Calculated properties

* Al2Te3 in P-3m1: PBE+D3(BJ) unit cell volume 133.0 Å³, number of formula units Z 1
* hexagonal hafnium aluminum phosphide (Hf$_6$AlP$_2$) in P-62c, #190: r2SCAN+rVV10 cell volume 331.9 Å³, number of atoms in the cell 18, volume per atom 18.44 Å³
* tetragonal BeCu$_2$GeTe$_4$ in I-42m, #121: r²SCAN volume of the conventional unit cell (16 atoms) 411.0 Å³
* ThCo3Ni2 in P6/mmm: r²SCAN conventional cell volume (6 atoms) 84.12 Å³
* cubic NbRu$_2$Al intermetallic in Fm-3m, #225: MACE-MPA-0 (machine-learned potential) cell volume V (16 atoms) 237.8 Å³
* RhPdAgIn in F-43m: r²SCAN volume of the unit cell (16 atoms) 260.5 Å³
* cubic strontium titanium zirconium oxide (Sr$_2$TiZrO$_6$) in Fm-3m, #225: rigid-ion Morse (force field) unit cell volume 525.8 Å³, number of formula units Z 4
* AgSc(CO3)2 in P63/m: r²SCAN volume of the conventional unit cell 232.4 Å³, number of formula units Z 2
* tetragonal barium zirconium hafnium oxide (Ba$_3$ZrHf$_2$O$_9$) in P4/mmm, #123: SevenNet-l3i5 (machine-learned potential) cell volume (Z = 1) 225.6 Å³
* Li6TlSb in R-3m: r²SCAN unit cell volume (hexagonal axes, 24 atoms) 428.2 Å³
* trigonal bismuth selenide (Bi$_{20}$Se$_3$) in P-3m1, #164: r2SCAN+D4 unit-cell volume (Z = 1) 795.6 Å³, volume per atom 34.59 Å³
* AlBAs2 in P-4m2: PBE conventional cell volume (4 atoms) 75.07 Å³, volume per atom 18.77 Å³
* trigonal yttrium copper sulfide (YCuS$_2$) in P3m1, #156: PBEsol cell volume V 78.07 Å³, number of atoms in the cell 4, volume per atom 19.52 Å³
* rhombohedral ordered Ga$_{0.6}$Al$_{0.4}$P in R3m, #160: PBEsol+D3 volume of the conventional unit cell (hexagonal axes, 30 atoms) 608.0 Å³
* monoclinic ordered Sn$_{0.5}$Ge$_{0.5}$C in Cm, #8: PET-MAD-S 1.6 (machine-learned potential) cell volume 333.6 Å³, number of atoms in the cell 24, volume per atom 13.90 Å³
* trigonal LiCu$_3$Zn$_2$ intermetallic in P-3m1, #164: r²SCAN cell volume (6 atoms) 73.56 Å³, volume per atom 12.26 Å³
* BiMn2SbO6 in R3: PBEsol conventional cell volume (hexagonal axes, Z = 3) 361.9 Å³
* AgCdCr2V2Se8 in Imm2: r2SCAN+rVV10 unit cell volume 612.6 Å³, number of atoms in the cell 28
* orthorhombic CdZn$_4$Se$_3$Te$_2$ in Imm2, #44: LDA unit-cell volume 501.0 Å³, number of formula units Z 2
* monoclinic CsSnH$_2$F$_3$ in C2/m, #12: r2SCAN+rVV10 unit cell volume (Z = 2) 239.8 Å³
* LaScCu2 in R-3m: r²SCAN conventional cell volume (hexagonal axes) 262.1 Å³, number of formula units Z 3
* monoclinic Ru$_3$Ni$_2$Al$_5$ intermetallic in P2/m, #10: AM05 volume of the unit cell 126.2 Å³, number of atoms in the cell 10, volume per atom 12.62 Å³
* InTiO2 in C2/m: PBEsol unit cell volume 114.2 Å³, number of formula units Z 2
* rhombohedral ordered IrPSe$_{0.75}$S$_{0.25}$ in R3, #146: PBEsol cell volume (hexagonal axes, 36 atoms) 573.8 Å³, volume per atom 15.94 Å³
* CuInI2Br2 in P1: r2SCAN+rVV10 unit cell volume 201.8 Å³, number of formula units Z 1
* tetragonal B$_2$AsN in P-4m2, #115: r²SCAN unit cell volume 38.16 Å³, number of formula units Z 1
* rhombohedral ordered Mg$_{0.5}$Zn$_{0.5}$SiO$_3$ in R3, #146: PET-OMAD-S (machine-learned potential) cell volume V (hexagonal axes, 30 atoms) 268.0 Å³, volume per atom 8.934 Å³
* monoclinic BaYZn$_4$ intermetallic in C2/m, #12: PET-OMat-S (machine-learned potential) volume of the conventional unit cell 290.1 Å³, number of formula units Z 2, volume per atom 24.18 Å³
* tetragonal IrAgSn$_4$ intermetallic in P4/mmm, #123: HSE06 cell volume V (Z = 1) 139.8 Å³, volume per atom 23.29 Å³
* tetragonal iron cobalt antimonide (Fe$_4$CoSb$_4$) in I4/m, #87: PBEsol conventional cell volume 309.3 Å³, number of formula units Z 2
* CuAl2-type CuIn2 in I4/mcm: MACE-MPA-0 (machine-learned potential) cell volume V 243.5 Å³, number of formula units Z 4, volume per atom 20.29 Å³
* SnGe2Si3N8 in Pm: PBEsol cell volume V 167.6 Å³, number of formula units Z 1, volume per atom 11.97 Å³